DFT results

1. FePtRhV [Pmmm], +0.5% strain applied along the [001] axis: r2SCAN (remark: doubtful) longest Rh–neighbour distance in the first coordination sphere 2.725 Å, mean ε_trans -0.165 %